NaCu2Si (P63/mmc) | r²SCAN | unit-cell volume (Z = 2) 147.8 Å³
AlFe5Si4 (#65) | r²SCAN | unit-cell volume 206.6 Å³ | number of atoms in the cell 20
Al4NbTi (#6) | MACE-MPA-0 (machine-learned potential) | unit-cell volume 95.55 Å³ | number of formula units Z 1
Ag3Ni2PtO6 (C2/m) | r2SCAN+U | unit-cell volume (24 atoms) 295.4 Å³
AlCoO4Zn (#91) | r2SCAN+U | unit-cell volume 262.9 Å³ | number of formula units Z 4
ordered Hg0.5Zn0.5S (#156) | PBE+D3(BJ) | unit-cell volume (4 atoms) 91.21 Å³
Al3Ga2Hf (#115) | LDA | unit-cell volume 103.4 Å³ | number of atoms in the cell 6 | volume per atom 17.24 Å³
Fe3AlSi2 (P4/mmm) | PBEsol | unit-cell volume (6 atoms) 63.31 Å³
Au2GeSe3 (#44) | AM05 | unit-cell volume 306.4 Å³ | number of formula units Z 2
epsilon-H2Zr | PET-OMAD-S (machine-learned potential) | unit-cell volume 53.56 Å³ | number of atoms in the cell 6
Os2RuTi3 (#164) | PBEsol | unit-cell volume 85.60 Å³ | number of formula units Z 1
BiSb (#11) | PBE | unit-cell volume (4 atoms) 138.9 Å³
LuCuO3 (P21212) | r2SCAN+U | unit-cell volume (Z = 12) 711.0 Å³
BaO3Pd (#194) | OFR2 | unit-cell volume 144.8 Å³ | number of atoms in the cell 10
Al3As2Sb (#71) | PBEsol | unit-cell volume (12 atoms) 237.5 Å³
cubic BAs (F-43m) | BLYP | unit-cell volume 116.3 Å³ | number of formula units Z 4 | volume per atom 14.54 Å³
IrLiNbTl (#216) | PBEsol | unit-cell volume (Z = 4) 255.2 Å³
KBF4 (I-4) | PBE | unit-cell volume (12 atoms) 185.8 Å³ | volume per atom 15.48 Å³
tetragonal O2Zr | r²SCAN (remark: doubtful: two programs disagree under PBEsol) | unit-cell volume 67.86 Å³ | number of formula units Z 2
Cd2HgSe3 (I-4m2) | vdW-DF-cx | unit-cell volume 353.6 Å³ | number of formula units Z 2 | volume per atom 29.47 Å³
Au2Co3Cu2Sc2 (#42) | r²SCAN | unit-cell volume (36 atoms) 524.1 Å³
C3OV4 (#166) | PBEsol | unit-cell volume (hexagonal axes, Z = 3) 212.7 Å³ | volume per atom 8.863 Å³
RbNaFe2O4 (Ama2) | PBE | unit-cell volume 517.1 Å³ | number of atoms in the cell 32
GaO4P (#9) | r2SCAN0 | unit-cell volume 365.0 Å³ | number of atoms in the cell 24
A15 AuNb3 | PET-MAD-S 1.6 (machine-learned potential) | unit-cell volume (Z = 2) 142.6 Å³
AlNa3O6Sc2 (#12) | r²SCAN | unit-cell volume (24 atoms) 262.1 Å³
Cs2NaSbSe4 (#70) | r2SCAN+rVV10 | unit-cell volume 2413 Å³ | number of formula units Z 8
PtCuPO2 (Cmc21) | PBEsol | unit-cell volume 263.9 Å³ | number of formula units Z 4
O4Ra3Sr (#65) | PBEsol | unit-cell volume (16 atoms) 340.8 Å³ | volume per atom 21.30 Å³
Pb2S2Se3Zn3 (#160) | PET-OMAD-S (machine-learned potential) | unit-cell volume (hexagonal axes) 778.5 Å³ | number of atoms in the cell 30
Co3Fe (#139) | r²SCAN | unit-cell volume 88.41 Å³ | number of atoms in the cell 8
AsPSiZn (#156) | PBEsol | unit-cell volume 81.23 Å³ | number of formula units Z 1